DFT results

Task: estimate the LDA result for Ga2BSb3 in Cc.
Answer: unit cell volume 569.3 Å³ and number of formula units Z 4

Task: estimate the HSE06 result for Sc$_{4}$SbS$_{4}$ in #12.
Answer: cell volume (18 atoms) 388.6 Å³

Q: What does r2SCAN give for Ag$_{2}$CdSiSe$_{2}$S$_{2}$ in #5?
A: The volume of the conventional unit cell (16 atoms) is 381.8 Å³ and the volume per atom is 23.86 Å³.

Q: What does WC give for CsCdP in #187?
A: The cell volume (Z = 1) is 94.42 Å³.